Calculated properties

Crystal & Symmetry & System & Functional & Osmium isomer shift δ_IS (rel. to Ir-189 source) [mm/s] \\
\hline
Na2CaOsCl8 & P2/m & 189Os Mössbauer spectrum & r2SCAN+rVV10 & 1.08 \\